hybrid DFT (HSE06) run on V₃P₆O₂₀ (C222₁) finished: sizes of the largest moments within atomic spheres (V) = 1.56 μB
hybrid DFT (HSE06) run on Mg30CoCrO32 (P4/mmm) finished: sizes of the largest moments within atomic spheres (Cr) = 2.49 μB, sizes of the largest moments within atomic spheres (Co) = 1.86 μB
hybrid DFT (HSE06) run on CsMnBr2Cl (P4/mmm) finished: sizes of the largest moments within atomic spheres (Mn) = 4.47 μB
hybrid DFT (HSE06) run on radium bismuth iron oxide Ra₃Bi₂FeO₉ (P3̄m1) finished: sizes of the largest moments within atomic spheres (Fe) = 3.98 μB
hybrid DFT (HSE06) run on Fr2UI6 (Fm-3m) finished: sizes of the largest moments within atomic spheres (U) = 2.02 μB
hybrid DFT (HSE06) run on elpasolite Cs₂LiCeCl₆ finished: sizes of the largest moments within atomic spheres (Ce) = 0.98 μB
hybrid DFT (HSE06) run on Mn₄OF₆ (P6₃mc) finished: sizes of the largest moments within atomic spheres (Mn) = 4.15 μB
hybrid DFT (HSE06) run on ScCrO₂Br₂ (Pmm2) finished: sizes of the largest moments within atomic spheres (Cr) = 2.53 μB
hybrid DFT (HSE06) run on iron scandium osmium oxide Fe₂ScOsO₈ (Cmmm) finished: sizes of the largest moments within atomic spheres (Fe) = 3.92 μB, sizes of the largest moments within atomic spheres (Os) = 0.42 μB
hybrid DFT (HSE06) run on MgMnO(AsO₄) (P2₁2₁2₁) finished: sizes of the largest moments within atomic spheres (Mn) = 3.30 μB
hybrid DFT (HSE06) run on Mn₅(TeO₃)₄Cl₂ (P2₁/c) finished: sizes of the largest moments within atomic spheres (Mn) = 4.25 μB
hybrid DFT (HSE06) run on beryllium manganese fluoride Be₂MnF₆ (C2/c) finished: sizes of the largest moments within atomic spheres (Mn) = 4.20 μB